* LiH2C5O4 (P-1), holes: r²SCAN+SOC (remark: The holes are so heavy that they may hop rather than move in bands, which the calculation assumes) Seebeck coefficient (1e+18 cm⁻³ doping, 300 K) 713 μV/K, Seebeck coefficient (1e+19 cm⁻³ doping, 300 K) 514 μV/K, Seebeck coefficient (1e+20 cm⁻³ doping, 300 K) 318 μV/K, Seebeck coefficient (1e+21 cm⁻³ doping, 300 K) 130 μV/K
* Ca3Mg2In (P4/mmm, tetragonal): r2SCAN ε″ (interband, 3 eV) 6.3, ε″ (interband, 5 eV) 2.4
* HfMo4 (C2/m, monoclinic): r2SCAN plasma frequency ω_p 6.30 eV, rms Fermi velocity ⟨v_F²⟩^(1/2) 6.92 ×10⁵ m/s, ρ·λ 9.15 ×10⁻¹⁶ Ω m², ω_p,min 5.57 eV, Drude plasma energy (maximum over directions) 7.26 eV, product of bulk resistivity and mean free path (ρ_0λ) along the optimal axis 7.03 ×10⁻¹⁶ Ω m²
* TiO2, oxygen vacancy hopping, rutile, 2+ charge state: HSE06 (remark: In 72 sites r2SCAN's value is 1.66 eV, so it may not be converged with the cell's size; r2SCAN's value in the smaller cell, where this and the later corrections are taken, differs from the larger cell's by 0.22 eV; not checked against measurements) hopping barrier ΔE_mig (single hop, 3rd shortest distance, d = 2.95 Å) 1.91 eV
* ArRh34S30 (Pm-3m, cubic), spin-unpolarized: r2SCAN formation energy from the elements -0.47 eV per atom
* Nb5V (C2/m, monoclinic): PBEsol unit-cell edge length a 4.586 Å, b-axis lattice constant 13.61 Å, length of lattice vector c 3.233 Å, crystal density 8.486 g/cm3, avg. NN distance r_NN 2.743 Å, angle β between the conventional lattice vectors a and c 90.25 deg
* Ag7Au5 (C2/m): r2SCAN ε′(633 nm) -16, dielectric loss factor ε″ at 633 nm wavelength 2.5
* Mg3ZnTe4 (P-43m, cubic), absolute temperature 300 K: r²SCAN+rVV10 lattice contribution to the thermal conductivity 11 W/(m·K), lattice contribution to thermal conductivity in the isotopically pure limit 11 W/(m·K), lattice thermal conductivity including grain-boundary scattering (100 nm grains) 4.7 W/(m·K), lattice thermal diffusivity α_L 9.0 mm²/s, C_V per unit volume 1.22 MJ/(m³ K), heat-capacity-weighted anharmonic linewidth-to-frequency ratio in percent 0.99
* SrRhSn (C2/m): r2SCAN modulus of elasticity in shear 24.9 GPa, Young's modulus 63.3 GPa, Poisson's ratio (μ) 0.27, crystal density 6.53 g/cm3, incompressibility K 45.2 GPa, elastic anisotropy index Aᵁ 0.90
* La3Cu4Au2 (C2/m, monoclinic): r2SCAN spectral extent of optical hyperbolicity 0.00 eV, interband ε_2 averaged over 800–2500 nm 42
* C11H12N2O2 (P21): HSE06 theoretical E_g^dir 4.62 eV, theoretical E_g^SOC 4.61 eV
* Nb2B3 (Cmcm, orthorhombic): r2SCAN intrinsic resistivity at 300 K 12.0 μΩ-cm
* AgIrO4 (P-1): r2SCAN modulus of elasticity in shear 37.0 GPa, Young's modulus 98.1 GPa, Poisson's ratio (μ) 0.32, crystal density 8.23 g/cm3, incompressibility K 77.5 GPa, elastic anisotropy index Aᵁ 2.2
* Ba2Sc8In2Ga2O3 (I4/mmm, tetragonal): r2SCAN crystal density 4.93 g/cm3, E_coh 4.76 eV per atom, total density of states (TDOS) at E_F 0.258 per eV per atom
* TiSi2O6 (Pbca, orthorhombic): r2SCAN formation energy relative to the convex hull 28 meV atom⁻¹, E_coh 6.55 eV per atom, crystal density 3.19 g/cm3
* antimony(0001)/silver(111) interface: r²SCAN+rVV10 separation work 1.03 J m⁻², shortest interatomic distance across the interface 2.70 Å, work function difference (Sb minus Ag) -0.25 eV
* NbPt3 (Pm-3m, cubic), in the unit cell of NbCo3: HSE06 theoretical energy band gap 0.00 eV
* C17H19Co (P21): r²SCAN+rVV10 shifted to the HSE06 gap zero-frequency electronic refractive index 1.84, optical dielectric constant 3.37, real part of the complex refractive index at 589 nm 1.90, double refraction at long wavelengths 0.105, optical birefringence at 589 nm 0.134, Abbe number (ν_d) 18
* Cu2CdSiSe4 (I-42m): r2SCAN main component V_zz of the EFG tensor at Si -0.21 ×10²¹ V/m², quadrupole asymmetry parameter for silicon 0.00, main component V_zz of the EFG tensor at Se 22.9 ×10²¹ V/m², quadrupole asymmetry parameter for selenium 0.29
* Li2HgAlF8 (Cmmm, orthorhombic): r2SCAN first-neighbor distance r(Al–F) 1.78 Å, first-neighbor distance r(Li–F) 1.96 Å, first-neighbor distance r(Hg–F) 2.02 Å
* La3RuC4 (C2/m, monoclinic): r2SCAN electronic DOS at the Fermi energy 0.43 per eV per atom
* MgNi2Al (P4/mmm, tetragonal), +0.75% [110] uniaxial strain: HSE06 electronic density of states near the Fermi level (within about 0.2 eV) 0.254 states/eV per atom, avg. Fermi velocity v_F 10.29 10⁵ m/s, total energy per atom referenced to zero strain 0.433 meV atom⁻¹, σ_uniaxial (tensile > 0) 1.563 GPa
* tetradymite (Bi2Te2S) (R-3m), bismuth-site cerium, at the chemical potential limit most favorable to the defect: r²SCAN+rVV10 with HSE06 band edges (remark: further charges may be stable) defect formation energy of the +1 charge state for E_F at the valence band edge 0.84 eV, defect formation energy of the 0 charge state for E_F at the valence band edge 0.96 eV
* Li4CoF6 (Cmcm, orthorhombic): r²SCAN+U formation energy relative to the convex hull 37 meV atom⁻¹, crystal density 3.46 g/cm3